| crystal | symmetry | case | functional | result |
|---|---|---|---|---|
| La3Y3MgS8 | R-3m | - | r²SCAN | average QTAIM charge of La 1.64 e; average QTAIM charge of Y 1.88 e; average QTAIM charge of Mg 1.71 e; average QTAIM charge of S -1.54 e |
| YLuF6 | No. 225 | neutral F vacancy, 32-atom cell | PBE0@PBE | theoretical width of the largest electronic gap close to EF 6.792 eV; theoretical electronic gap between occupied and empty levels 2.000 eV; net spin magnetisation per cell 1 Bohr magnetons; largest local spin magnetic moment μ_spin 0.089 Bohr magnetons |